{"formula": "Hf0.54La0.46O1.018N0.501 glass", "xc": "r2SCAN+rVV10", "remark": "a learned potential made the glass", "density [g/cm³]": 7.80}
{"formula": "Zn2SrN2", "sg": "P-3m1", "xc": "r2SCAN with spin–orbit coupling", "remark": "The undoped crystal's own electrons and holes change the coefficient by 10 μV/K or more up to 10¹⁸ per cm³ at 900 K, and the second set's often at heavier doping and lower temperature too. Those values hang on the gap, and on giving electrons and holes the same relaxation time. r2SCAN usually makes a gap too narrow. HSE06 gives these bands a gap of 1.65 eV", "undoped conductivity over relaxation time (600 K) [×10¹⁸ per Ω m s]": 0.00055, "undoped conductivity over relaxation time (900 K) [×10¹⁸ per Ω m s]": 0.021}
{"formula": "Np3Ni8Zn", "sg": "R3m", "xc": "r2SCAN", "volume [Å³/atom]": 14.2}
{"formula": "Pt5Ni7", "sg": "P2", "xc": "HSE06", "computed band gap [eV]": 0.00}
{"formula": "HgTl2LiBr5", "sg": "Cmc2_1", "xc": "r2SCAN+rVV10", "computed band gap [eV]": 1.80}
{"formula": "RhMnAs", "sg": "P-62m", "xc": "r2SCAN", "mean linear thermal expansion at 300 K [ppm/K]": 13.6, "mean linear thermal expansion from 300 to 1000 K [ppm/K]": 14.2, "fully quasi harmonic thermal expansion at 300 K [ppm/K]": 14.9, "electrons part of thermal expansion [ppm/K]": 0.1, "mean Gruneisen parameter at 300 K": 2.20, "thermal pressure at 300 K [MPa/K]": 5.8}
{"formula": "PtAg", "sg": "P4/nmm", "case": "m/n superlattice, m = 4, n = 4", "xc": "HSE06", "density of states within about 0.4 eV of the Fermi level [states/eV per atom]": 0.578}
{"formula": "(21-30)-oriented AlFe3Sc2 surface", "sg": "P6_3/mmc", "xc": "r2SCAN", "work function [eV]": 3.65}
{"formula": "(110)-oriented LaMg4Ba3 surface", "sg": "P4/mmm", "case": "14.6 Å thick film", "xc": "PBEsol", "work function [eV]": 2.67}
{"formula": "SnZnCu2Te3Se", "sg": "Cm", "case": "holes", "xc": "r2SCAN with spin–orbit coupling", "remark": "The undoped crystal's own electrons and holes change the coefficient by 10 μV/K or more up to 10²⁰ per cm³ at 300 K, up to 10²⁰ at 600 K and up to 10²⁰ at 900 K, and the second set's often at heavier doping and lower temperature too. Those values, of which some even have their sign reversed, hang on the overlap, and on giving electrons and holes the same relaxation time. r2SCAN can close a real gap. HSE06 gives these bands a gap of 0.27 eV", "Seebeck coefficient at 300 K (doping 1e+18 per cm³) [μV/K]": 6, "Seebeck coefficient at 300 K (doping 1e+19 per cm³) [μV/K]": 14, "Seebeck coefficient at 300 K (doping 1e+20 per cm³) [μV/K]": 54, "Seebeck coefficient at 300 K (doping 1e+21 per cm³) [μV/K]": 41}
{"formula": "Y6RuSn2", "sg": "P-62m", "xc": "r2SCAN", "plasma frequency [eV]": 1.58, "rms Fermi velocity [×10⁵ m/s]": 2.44, "resistivity times mean free path [×10⁻¹⁶ Ω m²]": 54.7, "lowest plasma frequency [eV]": 1.31, "highest plasma frequency [eV]": 2.00, "resistivity times mean free path along best axis [×10⁻¹⁶ Ω m²]": 35.3}
{"formula": "K2Mg5Pb3", "sg": "I4/mmm", "xc": "r2SCAN", "resistivity times mean free path along worst axis [×10⁻¹⁶ Ω m²]": 598}
{"formula": "CuPd14Ge", "sg": "Amm2", "xc": "r2SCAN", "mean Bader charge (Pd) [e]": -0.06, "mean Bader charge (Cu) [e]": 0.30, "mean Bader charge (Ge) [e]": 0.52}
{"formula": "VTa9O25", "sg": "I-4", "case": "F(O) center, 8g site at (0.18, 0.78, 0.01), under growth conditions most favorable to the defect", "xc": "r2SCAN with HSE06 band edges", "remark": "further charges may be stable", "formation energy with Fermi level in mid gap [eV]": -0.89}
{"formula": "SnCu2BeSeS3", "sg": "P1", "xc": "DD-RSH-CAM", "computed band gap [eV]": 2.08}
{"formula": "zinc-blende Ge0.5Si0.5", "sg": "F-43m", "case": "K(Ge) center", "xc": "r2SCAN with HSE06 band edges", "zero phonon line (hole capture at charge -1) [eV]": 0.63, "emission width at 300 K (hole capture at charge -1) [eV]": 0.05}
{"formula": "10H-ZnS", "sg": "P63mc", "case": "interstitial S, in the growth that favours it most", "xc": "r2SCAN with HSE06 band edges", "formation energy with Fermi level at valence band top (charge +1) [eV]": 1.44, "formation energy with Fermi level at valence band top (charge 0) [eV]": 2.13, "formation energy with Fermi level at valence band top (charge -1) [eV]": 5.76, "formation energy with Fermi level at valence band top (charge -2) [eV]": 8.62}
{"formula": "AuPO4", "sg": "C2/c", "case": "600 K", "xc": "r2SCAN", "lattice thermal conductivity [W/(m K)]": 5.0, "isotopically pure lattice thermal conductivity [W/(m K)]": 5.0, "lattice thermal conductivity in 100 nm grains [W/(m K)]": 3.6, "lattice thermal diffusivity [mm²/s]": 2.0, "isochoric heat capacity [MJ/(m³ K)]": 2.53, "heat capacity weighted anharmonic linewidth percent of frequency": 3.4}
{"formula": "TlAsF6", "sg": "R-3", "case": "(11-20) biaxial strain, ε∥ = +3%, ε⊥ = 0", "xc": "PBEsol", "lowest optical phonon at the zone centre (negative if imaginary) [cm⁻¹]": 14.66, "mean electronic relative permittivity": 2.323, "long-wavelength refractive index (mean over directions)": 1.524}
{"formula": "SiI3", "sg": "R-3", "xc": "r2SCAN+rVV10", "mean Bader charge (Si) [e]": 1.50, "mean Bader charge (I) [e]": -0.50}
{"formula": "cotunnite-type CaH2", "sg": "Pnma", "experiment": "formation enthalpy -45.1 kcal/mol (orthorhombic, C29 type)", "xc": "r2SCAN", "formation energy [eV/atom]": -0.67}
{"formula": "W7Sn4S14Cl8", "sg": "P3", "xc": "r2SCAN+rVV10 with independent particles and HSE06's gap, where absorption reaches 1 per μm", "remark": "by direct transitions alone, 0.10 eV above the indirect gap", "photon energy at which absorption reaches 1 per μm [eV]": 2.29}
{"formula": "Al2Ca5Sb6", "sg": "Pbam", "case": "H(i) center, defect formation energy minimized over growth conditions", "xc": "r2SCAN+rVV10 with HSE06 band edges", "remark": "further charges may be stable", "formation energy with Fermi level at valence band top (charge +1) [eV]": 1.41, "formation energy with Fermi level at valence band top (charge -1) [eV]": 1.57}
{"formula": "CsTa3O12Se2", "sg": "P-3m1", "case": "N(O) center, most favourable growth environment for this defect, position 6i, (x, y, z) = (0.49, 0.51, 0.82)", "xc": "r2SCAN with HSE06 band edges", "remark": "further charges may be stable", "formation energy with Fermi level at valence band top (charge +2) [eV]": 0.55, "formation energy with Fermi level at valence band top (charge +1) [eV]": 2.97, "formation energy with Fermi level at valence band top (charge 0) [eV]": 4.33, "formation energy with Fermi level at valence band top (charge -1) [eV]": 5.89}
{"formula": "NbRhCa2O6", "sg": "P2_1/c", "xc": "r2SCAN", "bulk over shear modulus": 2.11, "longitudinal sound speed [km/s]": 7.58, "transverse sound speed [km/s]": 4.09, "mean sound speed [km/s]": 4.56, "Debye temperature [K]": 598, "minimum lattice thermal conductivity [W/(m K)]": 1.7}
{"formula": "Cd(CH4N2S)2(SCN)2·2H2O", "sg": "P-1", "case": "holes", "xc": "HSE06 with spin–orbit coupling", "remark": "The holes are so heavy that they may hop rather than move in bands, which the calculation assumes", "Seebeck coefficient at 300 K (doping 1e+18 per cm³) [μV/K]": 696, "Seebeck coefficient at 300 K (doping 1e+19 per cm³) [μV/K]": 498, "Seebeck coefficient at 300 K (doping 1e+20 per cm³) [μV/K]": 300, "Seebeck coefficient at 300 K (doping 1e+21 per cm³) [μV/K]": 103}
{"formula": "TaPt3Zn2", "sg": "P4/mmm", "xc": "PET-OMat-S (machine-learned potential)", "elastic constant C44 [GPa]": 89.63, "Poisson's ratio (Hill average)": 0.331, "longitudinal speed of sound in a polycrystal [km/s]": 4.101, "transverse speed of sound in a polycrystal [km/s]": 2.062, "elastic Debye temperature [K]": 277.5}
{"formula": "RuH", "sg": "Fm-3m", "xc": "r2SCAN", "formation energy [eV/atom]": 0.14}
{"formula": "ThPt2", "sg": "I4/mmm", "xc": "r2SCAN", "colour CIELAB (L*)": 77, "colour CIELAB (a*)": 1, "colour CIELAB (b*)": 4, "colour CIELAB (C*)": 4}
{"formula": "CdZn7Se8", "sg": "F-43m", "xc": "HSE06", "computed band gap [eV]": 2.22}
{"formula": "Ta5B6", "sg": "Cmmm", "xc": "r2SCAN", "formation energy [eV/atom]": -0.85}
{"formula": "RhCo2Se4", "sg": "P-1", "xc": "r2SCAN", "formation energy [eV/atom]": -0.36}